First-principles data

Task: estimate the r2SCAN with independent particles and HSE06's gap, at 589 nm result for Al<sub>2</sub>GeS (space group I-42d, #122) (gap: HSE06, wavelength: 589, thickness: 500).
Answer: refractive index at 589 nm, if that lies below the direct gap 3.364 and birefringence at 589 nm, if that lies below the direct gap 0.106